First-principles data

We ran HSEsol on NbTaSi<sub>2</sub>C<sub>4</sub> (space group P3m1, #156) and found that its volume is 12.1 Å3/atom.